Q: What does r2SCAN+rVV10 give for trigonal Sc₃Cd₃CN [P3m1]?
A: The unit cell volume is 137.1 Å³ and the number of formula units Z is 1.